crystal	space group	experiment	functional	static k value
copper fluorosilicate	No. 2	-	r²SCAN and HSE06	5.3
c-boron phosphide	-	static permittivity 11 (cubic, 298 K)	r²SCAN	8.8
MnTi2S6	P-3m1	-	r²SCAN+U+rVV10 and HSE06	42.7
ordered InAs0.25P0.75	No. 38	-	HSE	12.6
MgO4PtZn	No. 74	-	r²SCAN	9.4
SmSI-type hafnium nitride chloride	-	-	r²SCAN and r²SCAN+rVV10	10.4
potassium tetrafluoroscandate	No. 12	-	r²SCAN	7.2
RbH2PO4·H2O	P21/c	-	r²SCAN	5.7